First-principles data

Calculations on the Ag₂AuPt(010) surface (space group C2/m, monoclinic) (4.2 Å film) with DFT (r2SCAN) (remark: doubtful) yield a N(E) within ~0.2 eV of EF of 0.474 states/eV per atom.